Task: estimate the Stillinger-Weber (force field) result for ordered CdS0.8Se0.2 in I-4, no. 82.
Answer: conventional cell volume (20 atoms) 507.7 Å³

Task: estimate the r2SCAN meta-GGA result for WCr3B2 in Fmm2, no. 42.
Answer: conventional cell volume 244.6 Å³ and number of atoms in the cell 24

Task: estimate the r2SCAN meta-GGA result for La4Tl3 in R-3, no. 148.
Answer: conventional cell volume (hexagonal axes, 42 atoms) 1340 Å³

Task: estimate the r²SCAN+U result for mawbyite (PbFe2(AsO4)2(OH)2).
Answer: conventional cell volume 395.1 Å³, number of atoms in the cell 34 and volume per atom 11.62 Å³

Task: estimate the r²SCAN+rVV10 result for WMo2VS8 in Pmm2, no. 25.
Answer: conventional cell volume (12 atoms) 214.2 Å³

Q: What does r²SCAN+D4 give for Cd2HgSe3 in P3m1, no. 156?
A: The conventional cell volume is 173.1 Å³, the number of formula units Z is 1 and the volume per atom is 28.86 Å³.

Task: estimate the HSE06+D3(BJ) result for MgAcGeBr in R-3m, no. 166.
Answer: conventional cell volume (hexagonal axes, Z = 6) 705.1 Å³

Task: estimate the RPBE result for ordered Sn0.25Ge0.25Si0.5O2 in Pmmm, no. 47.
Answer: conventional cell volume 120.2 Å³, number of atoms in the cell 12 and volume per atom 10.02 Å³

Task: estimate the r2SCAN meta-GGA result for Ca4Mg2As2BiSb in Cm, no. 8.
Answer: conventional cell volume 568.1 Å³ and number of formula units Z 2

Q: What does DFT (PBEsol) give for InGaAl2O6 in Cm, no. 8?
A: The conventional cell volume is 219.0 Å³ and the number of formula units Z is 2.

Task: estimate the PET-OMat-S (machine-learned potential) result for Sr3CaAu8Al4 in Imm2, no. 44.
Answer: conventional cell volume 761.3 Å³ and number of formula units Z 2

Task: estimate the EAM (force field) result for Zr2AgAl in P4/mmm, no. 123.
Answer: conventional cell volume (Z = 1) 82.26 Å³